Crystal	Space group	System	Method	Remark	Result
tetragonal CaYRhAg	P4mm	-	r2SCAN	-	unscreened Drude plasma energy 4.91 eV; lowest principal unscreened plasma frequency 4.65 eV; lowest plasmon frequency 10.96 eV; localised surface plasmon Q factor (−ε$_{1}$/ε$_{2}$) for 633 nm light 0.70; percentage of solar radiation absorbed by an opaque slab 37 %; luminous transmittance T$_{lum}$ for a 10 nm thin film 44 %
hexagonal SmPdZn	P$\bar{6}$2m	-	r2SCAN	-	partial DOS of Sm 5d states at E$_{F}$ per eV and Sm atom 1.06; partial DOS of Pd 4d states at E$_{F}$ per eV and Pd atom 0.16; partial DOS of Zn 3d states at E$_{F}$ per eV and Zn atom 0.007
rhombohedral RbTbO$_{2}$	R$\bar{3}$m	-	HSE06	4f levels left out	calculated bandgap energy 5.0 eV
LiNbO3-type magnesium metastannate	-	-	r2SCAN	-	avg. Bader vol. (Mg) 4.7 Å^3; avg. Bader vol. (Sn) 10.1 Å^3; avg. Bader vol. (O) 13.6 Å^3
tetragonal Ta$_{3}$FeRu$_{2}$	P4/mmm	-	r2SCAN	-	plasma frequency 3.66 eV; RMS Fermi velocity 3.86 ×10⁵ m/s; product of resistivity and mean free path 16.7 ×10⁻¹⁶ Ω m²; minimum plasma frequency 2.57 eV; largest principal value of ω$_{p}$ 4.10 eV; ρλ along the most favorable axis 13.3 ×10⁻¹⁶ Ω m²
ScRhPt2	P4/mmm	-	RPA@r2SCAN	-	enthalpy of formation -0.9 eV per atom
orthorhombic Pt$_{2}$CoPdNi$_{4}$Si$_{4}$	Amm2	ε$_{biax}$ = +0.5% in the (001) plane	SOGGA11	-	near-Fermi-level density of states (DOS, window half-width ≈ 0.4 eV) 0.449 states/eV per atom; total energy per atom referenced to zero strain -0.157 meV/atom; direction-averaged in-plane stress σ$_{ip}$ (positive for tension) 1.338 GPa
Li3ScPu2Te6	C2/m	-	r2SCAN+rVV10	-	ΔE to next VB (same spin) 0.22 eV